orthorhombic Co<sub>4</sub>GeSi in Pbam
functional: PBEsol
net moment per formula unit: 1.51 μB

SeO2 in Pna21
functional: r2SCAN+rVV10
net moment per formula unit: 0.00 μB

orthorhombic TaNbWOs in Pnma
functional: PBE
net moment per formula unit: 0.00 μB

rhombohedral Cr<sub>2</sub>Rh<sub>2</sub>N in R-3m
functional: r2SCAN+rVV10
net moment per formula unit: 0.00 μB

rhombohedral BaNi<sub>4</sub>O<sub>8</sub> in R-3m
functional: r2SCAN
net moment per formula unit: 0.00 μB

hexagonal HoInO<sub>3</sub> in P6<sub>3</sub>cm
functional: r2SCAN
remark: 4f moments left out
net moment per formula unit: 0.00 μB

rhombohedral La<sub>2</sub>GeTe in R-3m
functional: PBE
net moment per formula unit: 0.00 μB

hexagonal LiW<sub>3</sub>Te<sub>3</sub> in P6<sub>3</sub>/m
functional: r2SCAN+rVV10
net moment per formula unit: 0.00 μB

triclinic SrS<sub>7</sub>O<sub>22</sub> in P1
functional: r2SCAN+rVV10
net moment per formula unit: 0.00 μB

Ga4SbP3 in Amm2
functional: r2SCAN+rVV10
net moment per formula unit: 0.00 μB

cubic Mn<sub>2</sub>SiN<sub>4</sub> in Fd-3m
functional: r2SCAN
net moment per formula unit: 0.00 μB

monoclinic Y<sub>2</sub>Sc<sub>2</sub>ZrP<sub>3</sub> in P2<sub>1</sub>/c
functional: r2SCAN+rVV10
remark: the magnetic order is undecided
net moment per formula unit: 0.41 μB

rhombohedral ZnGaPS in R3m
functional: HSEsol
net moment per formula unit: 0.00 μB

tetragonal Y<sub>2</sub>Si<sub>5</sub> in P4/mmm
functional: r2SCAN
net moment per formula unit: 0.00 μB

TcO2 in P21/c
functional: r2SCAN
net moment per formula unit: 0.00 μB

cubic Li<sub>2</sub>PtP in F-43m
functional: r2SCAN
net moment per formula unit: 0.00 μB

trigonal Nb<sub>5</sub>Mn<sub>5</sub>Si<sub>6</sub> in P31m
functional: WC
remark: another spin order may be lower
net moment per formula unit: 8.74 μB

orthorhombic CoMnF<sub>8</sub> in Imm2
functional: r2SCAN+U
net moment per formula unit: 4.0 μB

cubic Ru<sub>2</sub>ZrIn in Fm-3m
functional: PBE
net moment per formula unit: 0.00 μB

orthorhombic DyMg<sub>7</sub> in Pmmn
functional: PBE
remark: 4f moments left out
net moment per formula unit: 0.00 μB

CoMn in Pm-3m
functional: PBEsol
net moment per formula unit: 3.98 μB

tetragonal chromium(II) selenide (CrSe) in P4/nmm
functional: r2SCAN+rVV10
net moment per formula unit: 0.00 μB

monoclinic KYHfTiO<sub>6</sub> in P2<sub>1</sub>/c
functional: r2SCAN+rVV10
net moment per formula unit: 0.00 μB

monoclinic WAl<sub>4</sub> in Cm
functional: r2SCAN
net moment per formula unit: 0.00 μB